We ran PBEsol on TiGe (space group P4/mmm) and found that its volume of the conventional unit cell (2 atoms) is 30.66 Å³.
We ran r²SCAN on C4Ta3Zr (space group Pmmm) and found that its unit cell volume (Z = 1) is 92.43 Å³.
When CuGa2N5Si2 (space group Cmc2_1) is calculated with r²SCAN, the unit cell volume (Z = 4) is 416.4 Å³.
We ran r²SCAN on BaCl6Ir (space group R-3m) and found that its conventional cell volume (hexagonal axes) is 615.9 Å³, its number of atoms in the cell is 24 and its volume per atom is 25.66 Å³.
When orthorhombic NiGe (space group Pnma) is calculated with LDA, the unit cell volume (8 atoms) is 101.3 Å³.
When F4Ge (space group C2/c) is calculated with LDA, the unit-cell volume (Z = 4) is 240.1 Å³.
When Cs3O6PuRb2 (space group C2/m) is calculated with r2SCAN+U, the unit cell volume (24 atoms) is 527.3 Å³ and the volume per atom is 21.97 Å³.
We ran PBEsol on LiO2V (space group R-3m) and found that its conventional cell volume (hexagonal axes) is 98.50 Å³ and its number of formula units Z is 3.
When AcAgSe2 (space group I4/mcm) is calculated with r2SCAN+rVV10, the cell volume V is 397.1 Å³, the number of formula units Z is 4 and the volume per atom is 24.82 Å³.
When SiW2 (space group P-31m) is calculated with PBEsol, the unit cell volume (Z = 3) is 157.3 Å³.
We ran HSE06 on Ag2O4U (space group I4/mmm) and found that its unit-cell volume (14 atoms) is 217.7 Å³.
We ran r2SCAN+rVV10 on C4H4AgF4N2NbO (space group Cmce) and found that its unit cell volume (Z = 8) is 1608 Å³ and its volume per atom is 11.82 Å³.